crystal; symmetry; system; method; remark; result; experimental value
MgSnP2O8; C2/m; -; r2SCAN; -; "lattice constant a 7.908 Å; lattice constant b 5.261 Å; lattice constant c 6.537 Å; density 4.066 g/cm³; mean distance to the nearest neighbour 1.603 Å; mean distance from Mg to its 6 nearest neighbours 2.119 Å"; -
Pt3Cd; P4/mmm; -; PBEsol; without LO-TO splitting; highest zone-center phonon frequency 181 cm-1; -
Hf2ON2; P1; -; r2SCAN; -; "electron density of states mass 0.71 m_e; effective density of conduction states at 300 K 1.5e+19 per cm³; distance to the next conduction band 0.54 eV; hole mass 2.1 m_e; hole density of states mass 3.9 m_e; effective density of valence states at 300 K 2e+20 per cm³"; -
soluble anhydrite (anhydrous calcium sulfate); P6222; -; Boltzmann equation in r²SCAN; -; "share of the lattice thermal conductivity that is tunnelling between modes at 300 K by the Boltzmann equation in r2SCAN 16.33 %; ratio of the best direction's lattice thermal conductivity to the worst's at 300 K by the Boltzmann equation in r2SCAN 1.51; lattice thermal conductivity in its worst direction at 300 K by the Boltzmann equation in r2SCAN 2.34 W/(m K); mean width of the phonons, as a share of their frequency, at 300 K by the Boltzmann equation in r2SCAN 3.01 %; mean lattice thermal conductivity in r2SCAN at 300 K 2.74 W/(m K)"; CaSO4 (anhydrite, Cmcm): thermal conductivity = 4.76 W/(m K) (polycrystal, 298 K, mineral aggregate, average over orientations)
La3MgFe8; R3m; -; r2SCAN; -; "magnetisation 0.98 T; spin polarisation at Fermi level -57 %"; -
HfNiSi2; Pmn21; -; HSE06; -; lowest optical phonon at the zone centre (negative if imaginary) 83.91 cm⁻¹; -
SrMo2O7(001); P-1; -; r2SCAN; -; "adsorption energy of H2O on a metal or metalloid ion -1.10 eV; adsorption energy of NH3 on a metal or metalloid ion -1.40 eV; adsorption energy of H2O on a metal or metalloid ion less that of NH3 0.31 eV"; -
Ga0.867Ru0.133Sb; F-43m; random alloy; r²SCAN+rVV10; -; formation energy -0.1 eV/atom; -